DFT results

Calculations on electrons in LiZnSb [F-43m] with HSE06 with spin–orbit coupling yield a Seebeck coefficient at 900 K (doping 1e+18 per cm³) of -693 μV/K, a Seebeck coefficient at 900 K (doping 1e+19 per cm³) of -499 μV/K, a Seebeck coefficient at 900 K (doping 1e+20 per cm³) of -313 μV/K and a Seebeck coefficient at 900 K (doping 1e+21 per cm³) of -163 μV/K.

With r2SCAN with spin–orbit coupling, we obtain for CB electrons in AgCuGa2Te2Se2 [C2] (remark: The undoped crystal's own electrons and holes change the coefficient by 10 μV/K or more up to 10¹⁸ per cm³ at 900 K, and the second set's often at heavier doping and lower temperature too. Those values hang on the gap, and on giving electrons and holes the same relaxation time. r2SCAN usually makes a gap too narrow. HSE06 gives these bands a gap of 1.07 eV) a Seebeck coefficient at 900 K (doping 1e+18 per cm³) of -268 μV/K, a Seebeck coefficient at 900 K (doping 1e+19 per cm³) of -185 μV/K and a Seebeck coefficient at 900 K (doping 1e+20 per cm³) of -109 μV/K.

With r2SCAN with spin–orbit coupling, we obtain for hole transport in SrSi7P10 [P1] (remark: The undoped crystal's own electrons and holes change the coefficient by 10 μV/K or more up to 10¹⁹ per cm³ at 900 K, and the second set's often at heavier doping and lower temperature too. Those values hang on the gap, and on giving electrons and holes the same relaxation time. r2SCAN usually makes a gap too narrow. HSE06 gives these bands a gap of 1.36 eV) a Seebeck coefficient at 900 K (doping 1e+18 per cm³) of 176 μV/K, a Seebeck coefficient at 900 K (doping 1e+19 per cm³) of 495 μV/K, a Seebeck coefficient at 900 K (doping 1e+20 per cm³) of 306 μV/K and a Seebeck coefficient at 900 K (doping 1e+21 per cm³) of 110 μV/K.

With HSE06 with spin–orbit coupling, we obtain for electrons in Cu2CdSiSe4 [I-42m] a Seebeck coefficient at 900 K (doping 1e+18 per cm³) of -392 μV/K, a Seebeck coefficient at 900 K (doping 1e+19 per cm³) of -206 μV/K and a Seebeck coefficient at 900 K (doping 1e+20 per cm³) of -83 μV/K.

Calculations on CB electrons in Zr(HPO3)2 (zirconium phosphite) [P-3] with HSE06 with spin–orbit coupling yield a Seebeck coefficient at 900 K (doping 1e+18 per cm³) of -745 μV/K, a Seebeck coefficient at 900 K (doping 1e+19 per cm³) of -548 μV/K, a Seebeck coefficient at 900 K (doping 1e+20 per cm³) of -354 μV/K and a Seebeck coefficient at 900 K (doping 1e+21 per cm³) of -190 μV/K.

Calculations on electrons in AsS2 [C2] with r2SCAN with spin–orbit coupling yield a Seebeck coefficient at 900 K (doping 1e+18 per cm³) of -722 μV/K, a Seebeck coefficient at 900 K (doping 1e+19 per cm³) of -524 μV/K, a Seebeck coefficient at 900 K (doping 1e+20 per cm³) of -330 μV/K and a Seebeck coefficient at 900 K (doping 1e+21 per cm³) of -155 μV/K.

Calculations on CB electrons in Ba2HfSnO6 [Fm-3m] with HSE06 with spin–orbit coupling yield a Seebeck coefficient at 900 K (doping 1e+18 per cm³) of -566 μV/K, a Seebeck coefficient at 900 K (doping 1e+19 per cm³) of -372 μV/K, a Seebeck coefficient at 900 K (doping 1e+20 per cm³) of -209 μV/K and a Seebeck coefficient at 900 K (doping 1e+21 per cm³) of -97 μV/K.

With HSE06 with spin–orbit coupling, we obtain for holes in ilmenite-type ZnSiO3 [R-3] a Seebeck coefficient at 900 K (doping 1e+18 per cm³) of 899 μV/K, a Seebeck coefficient at 900 K (doping 1e+19 per cm³) of 701 μV/K, a Seebeck coefficient at 900 K (doping 1e+20 per cm³) of 503 μV/K and a Seebeck coefficient at 900 K (doping 1e+21 per cm³) of 306 μV/K.